Computed values

At the r2SCAN shifted to the HSE06 gap with spin–orbit coupling level, Rb2SrPa2O7 (I4/mmm) shows a static refractive index n(0) of 1.84, a high-frequency dielectric constant ε$_∞$ of 3.38, a n at 589 nm of 1.87, a birefringence Δn at long wavelengths of 0.056, a birefringence (λ = 589 nm) of 0.057 and an Abbe number V$_d$ of 41.
At the r2SCAN shifted to the HSE06 gap level, Ca$_4$P$_6$N$_{12}$S (I-43m, No. 217) shows a static refractive index n(0) of 1.92, a high-frequency dielectric constant ε$_∞$ of 3.69, a n at 589 nm of 1.95, an Abbe number V$_d$ of 39, a direct absorption onset at α = 1 μm⁻¹ of 6.02 eV and a computed blueshift of the absorption onset from the bandgap of 0.51 eV.
According to r2SCAN shifted to the HSE06 gap, Cs$_2$Sb$_4$O$_{11}$ (C2/m, No. 12) has a static refractive index n(0) of 1.80, a high-frequency dielectric constant ε$_∞$ of 3.24, a n at 589 nm of 1.83, a birefringence Δn at long wavelengths of 0.021, a birefringence (λ = 589 nm) of 0.022 and an Abbe number V$_d$ of 38.
At the r2SCAN shifted to the HSE06 gap level, Na$_4$LiBiO$_5$ (C2/m, No. 12) shows a static refractive index n(0) of 1.85, a high-frequency dielectric constant ε$_∞$ of 3.44, a n at 589 nm of 1.94, a birefringence Δn at long wavelengths of 0.075, a birefringence (λ = 589 nm) of 0.088 and a direct absorption onset at α = 1 μm⁻¹ of 3.09 eV.
According to r2SCAN shifted to the HSE06 gap, BaCrThN4 (P21/m) has a static refractive index n(0) of 2.51, a high-frequency dielectric constant ε$_∞$ of 6.28, a n at 589 nm of 2.68, a birefringence Δn at long wavelengths of 0.197, a birefringence (λ = 589 nm) of 0.252 and an Abbe number V$_d$ of 10.
At the r2SCAN shifted to the HSE06 gap level, perite PbBiO$_2$Cl shows a static refractive index n(0) of 2.26, a high-frequency dielectric constant ε$_∞$ of 5.11, a n at 589 nm of 2.35, a birefringence Δn at long wavelengths of 0.085, a birefringence (λ = 589 nm) of 0.084 and an Abbe number V$_d$ of 19.
According to r2SCAN shifted to the HSE06 gap with spin–orbit coupling, PbAlBrCl$_4$ (C2/m, No. 12) has a static refractive index n(0) of 1.80, a high-frequency dielectric constant ε$_∞$ of 3.24, a n at 589 nm of 1.85, a birefringence Δn at long wavelengths of 0.092, a birefringence (λ = 589 nm) of 0.108 and an Abbe number V$_d$ of 20.
At the r2SCAN shifted to the HSE06 gap level, Ba$_2$NpO$_4$ (I4/mmm, No. 139) shows a static refractive index n(0) of 1.99, a high-frequency dielectric constant ε$_∞$ of 3.96, a n at 589 nm of 2.05, a birefringence Δn at long wavelengths of 0.040, a birefringence (λ = 589 nm) of 0.031 and a direct absorption onset at α = 1 μm⁻¹ of 3.15 eV.
At the r2SCAN shifted to the HSE06 gap with spin–orbit coupling level, Cd$_2$At$_3$Br (Pmm2, No. 25) shows a static refractive index n(0) of 2.32, a high-frequency dielectric constant ε$_∞$ of 5.38, a n at 589 nm of 2.55, a birefringence Δn at long wavelengths of 0.133, a birefringence (λ = 589 nm) of 0.272 and a direct absorption onset at α = 1 μm⁻¹ of 1.40 eV.
According to r2SCAN+rVV10 shifted to the HSE06 gap, Rb$_2$SrBr$_4$ (Pbam, No. 55) has a static refractive index n(0) of 1.65, a high-frequency dielectric constant ε$_∞$ of 2.73, a n at 589 nm of 1.68, a birefringence Δn at long wavelengths of 0.006, a birefringence (λ = 589 nm) of 0.007 and an Abbe number V$_d$ of 38.
According to r2SCAN+rVV10 shifted to the HSE06 gap, Cs$_2$HgZn$_2$Se$_4$ (C2/m, No. 12) has a static refractive index n(0) of 2.40, a high-frequency dielectric constant ε$_∞$ of 5.76, a n at 589 nm of 2.61, a birefringence Δn at long wavelengths of 0.195, a birefringence (λ = 589 nm) of 0.269 and a direct absorption onset at α = 1 μm⁻¹ of 2.50 eV.
According to r2SCAN+U shifted to the HSE06 gap, Li5V(PO4)2F2 (P21/c) has a static refractive index n(0) of 1.62, a high-frequency dielectric constant ε$_∞$ of 2.61, a n at 589 nm of 1.63, a birefringence Δn at long wavelengths of 0.022, a birefringence (λ = 589 nm) of 0.025 and an Abbe number V$_d$ of 59.
According to r2SCAN+U shifted to the HSE06 gap, CsK$_2$Mo$_3$F$_{12}$ (R-3m, No. 166) has a static refractive index n(0) of 1.51, a high-frequency dielectric constant ε$_∞$ of 2.29, a n at 589 nm of 1.53, a birefringence Δn at long wavelengths of 0.036, a birefringence (λ = 589 nm) of 0.037 and an Abbe number V$_d$ of 49.
At the r2SCAN+rVV10 shifted to the HSE06 gap level, C8H21NO4S (P-1) shows a static refractive index n(0) of 1.55, a high-frequency dielectric constant ε$_∞$ of 2.41, a n at 589 nm of 1.56, a birefringence Δn at long wavelengths of 0.015, a birefringence (λ = 589 nm) of 0.016 and an Abbe number V$_d$ of 80.
At the r2SCAN+rVV10 shifted to the HSE06 gap level, NpCl3F (C2/m) shows a static refractive index n(0) of 1.91, a high-frequency dielectric constant ε$_∞$ of 3.64, a n at 589 nm of 1.96, a birefringence Δn at long wavelengths of 0.075, a birefringence (λ = 589 nm) of 0.092 and an Abbe number V$_d$ of 22.
At the r2SCAN+U shifted to the HSE06 gap level, BaAgFeF$_7$ (Cc, No. 9) shows a static refractive index n(0) of 1.62, a high-frequency dielectric constant ε$_∞$ of 2.64, a n at 589 nm of 1.65, a birefringence Δn at long wavelengths of 0.117, a birefringence (λ = 589 nm) of 0.141 and an Abbe number V$_d$ of 27.